With rVV10, we obtain for TiSHCl (space group R3m) a mean electron effective mass of 1.70 m_e. With HSE06 hybrid DFT, we obtain for Mg on Al's site next to interstitial H in θ-Al2O3 (space group C2/m) a net spin moment (charge +1) of 1 μB, a net spin moment (charge 0) of 0 μB and a net spin moment (charge -2) of 0 μB. Calculations on electrons in Cu2HgGeTe2S2 (space group Fmm2) with r2SCAN + SOC (remark: The undoped crystal's own electrons and holes change the coefficient by 10 μV/K or more up to 10¹⁹ per cm³ at 300 K, up to 10¹⁹ at 600 K and up to 10²⁰ at 900 K, and the second set's often at heavier doping and lower temperature too. Those values hang on the overlap, and on giving electrons and holes the same relaxation time. r2SCAN can close a real gap. HSE06 gives these bands a gap of 0.40 eV) yield a Seebeck coefficient at 300 K (doping 1e+18 per cm³) of -18 μV/K, a Seebeck coefficient at 300 K (doping 1e+19 per cm³) of -39 μV/K and a Seebeck coefficient at 300 K (doping 1e+20 per cm³) of -44 μV/K. Calculations on BaAgSi2P3 (space group P21/m) with r2SCAN meta-GGA yield a calculated band gap of 1.25 eV.